formula, symmetry, case, functional, E_f [eV per atom]
Ti0.25Hf0.75B2, P6/mmm, random alloy, DFT-r2SCAN, -1.1
Ti4CrMnAl2, P-4m2, -, DFT-r2SCAN, -0.3